crystal  symmetry  theory  remark  result
NaSrMnH6  F-43m  r2SCAN  -  unit cell volume (36 atoms) 405.4 Å³; volume per atom 11.26 Å³
Ni₆GaGe  Fm-3m  r2SCAN  -  unit cell volume 353.6 Å³; number of atoms in the cell 32
Cd₃Mg₄S₆Se  R3m  PET-MAD-S 1.6 (machine-learned potential)  -  unit cell volume (hexagonal axes) 1021 Å³; number of atoms in the cell 42
Cs4TeSe  P4/mmm  r2SCAN+rVV10  -  conventional cell volume 318.3 Å³; number of atoms in the cell 6
CaTi₂Ga₄  I4/mmm  r2SCAN  -  unit cell volume (14 atoms) 250.7 Å³
La₄FeSb₂Se₁₀  Pbcm  PBE+D3  D3 may have made this false  volume of the conventional unit cell 1678 Å³; number of formula units Z 4
Sr2HfPbO6  I4/m  SevenNet-0 (machine-learned potential)  -  unit cell volume 291.9 Å³; number of formula units Z 2
thorium nitride fluoride  R-3m  r2SCAN  -  unit cell volume (hexagonal axes, Z = 6) 282.8 Å³
TiSn7O16  Immm  r2SCAN  -  volume of the unit cell 570.2 Å³; number of atoms in the cell 48; volume per atom 11.88 Å³
B11 TiCu  -  r2SCAN+D3(BJ)-ATM  -  conventional cell volume (4 atoms) 55.72 Å³
zircon-type thorium silicate  -  r2SCAN0  -  volume of the conventional unit cell 319.2 Å³; number of formula units Z 4
Sc2In2N  R-3m  MACE-MPA-0 (machine-learned potential)  -  cell volume (hexagonal axes) 287.2 Å³; number of formula units Z 3; volume per atom 19.15 Å³
Sr₂AlPbBi₄  Pmma  r2SCAN  -  volume of the conventional unit cell (Z = 2) 492.9 Å³
alpha-germanium telluride  -  PBE  -  unit cell volume (hexagonal axes, Z = 3) 167.4 Å³
Co₂NiCu  Cm  PET-OMat-S (machine-learned potential)  -  unit cell volume (Z = 2) 88.56 Å³
SrNiZr7O16  P1  r2SCAN0  -  unit cell volume 311.8 Å³; number of atoms in the cell 25